Simulation summary

MACE-MPA-0 (machine-learned potential) run on SrCaAuAg [F4̄3m] finished: cell volume = 437.4 Å³, number of atoms in the cell = 16, volume per atom = 27.34 Å³
r²SCAN+rVV10 run on KMoO₂(PO₄) [Fddd] finished: cell volume V = 2085 Å³, number of formula units Z = 16, volume per atom = 14.48 Å³
DFT (r2SCAN) run on ZnGaAsS [R3m] finished: unit cell volume (hexagonal axes) = 255.2 Å³, number of formula units Z = 3
DFT (r2SCAN) run on Sr₂Pt₂Al₃ [C2/m] finished: volume of the unit cell = 311.2 Å³, number of atoms in the cell = 14
DFT (PBEsol) run on Rb₂NaRhBr₆ [P3̄m1] finished: cell volume V = 325.3 Å³, number of formula units Z = 1
DFT (r2SCAN) run on Na₂ScReO₆ [R3̄] finished: unit cell volume (hexagonal axes, Z = 3) = 351.0 Å³, volume per atom = 11.70 Å³
r²SCAN+rVV10 run on PtBr4 [I-43m] finished: unit cell volume = 1106 Å³, number of atoms in the cell = 40
DFT (r2SCAN) run on SrNi2As2 [P-3m1] finished: conventional cell volume = 96.14 Å³, number of formula units Z = 1
DFT (r2SCAN) run on K₄Ag₃O₆ [C2/m] finished: volume of the unit cell = 482.8 Å³, number of atoms in the cell = 26
DFT (PBEsol) run on La₂Y₃SbO₈I₂ [I4mm] finished: unit cell volume = 584.3 Å³, number of atoms in the cell = 32
AM05 run on Sc₂TaAsO₈ [Cmmm] finished: volume of the unit cell = 269.7 Å³, number of formula units Z = 2
DFT (r2SCAN) run on UGeAs [I4/mmm] finished: unit cell volume = 257.0 Å³, number of formula units Z = 4